Simulation summary

Formula; Symmetry; Theory; Result
K₂BaAu₄; Pmma, #51; DFT-r2SCAN; "unit cell volume (14 atoms) 426.6 Å³; volume per atom 30.47 Å³"
YRh₄CuGa₂; P4/mmm, #123; DFT-r2SCAN; "volume of the unit cell (8 atoms) 117.6 Å³; volume per atom 14.70 Å³"
CdGa4As4S; R3m; PET-OMat-S (machine-learned potential); "unit cell volume (hexagonal axes, Z = 3) 727.6 Å³; volume per atom 24.25 Å³"
ordered Si₀.₅Ge₀.₂₅Sn₀.₂₅; R3m, #160; PET-OMat-S (machine-learned potential); "unit cell volume (hexagonal axes) 296.7 Å³; number of atoms in the cell 12"
TiVP; P-62m; DFT-r2SCAN; "unit cell volume 121.0 Å³; number of formula units Z 3"
ScHfPd4Si2; Amm2; SevenNet-0 (machine-learned potential); cell volume (16 atoms) 258.7 Å³
NaLi₂N; P6₃/mmc, #194; DFT-r2SCAN; volume of the conventional unit cell (Z = 2) 92.56 Å³
LaCuAg₃Si₂; Amm2, #38; DFT-PBEsol; "volume of the unit cell 247.1 Å³; number of formula units Z 2; volume per atom 17.65 Å³"
MoNbCN; R3m, #160; DFT-PBE; "volume of the unit cell (hexagonal axes) 130.6 Å³; number of atoms in the cell 12"
Co₂TeO₆; P-31m, #162; r²SCAN+rVV10; unit-cell volume (Z = 1) 97.29 Å³
LiSr₂Pt₂; Immm, #71; DFT-PBEsol; "unit cell volume 227.4 Å³; number of formula units Z 2; volume per atom 22.74 Å³"
SrGe₂; R-3m, #166; DFT-r2SCAN; unit cell volume (hexagonal axes, 9 atoms) 239.2 Å³
Cu₂AgZn₄; C2/m, #12; DFT-r2SCAN; "volume of the conventional unit cell 195.1 Å³; number of atoms in the cell 14; volume per atom 13.93 Å³"
Sn₃GeSe₈; P-3m1, #164; PET-MAD-S 1.6+D3(BJ) (machine-learned potential); "unit cell volume 303.3 Å³; number of formula units Z 1"
SrO₂; I4/mmm, #139; DFT (LDA); "conventional cell volume 79.20 Å³; number of atoms in the cell 6"
La₃Ag₂Al₄; C2/m, #12; SevenNet-l3i5 (machine-learned potential); "volume of the unit cell (18 atoms) 449.3 Å³; volume per atom 24.96 Å³"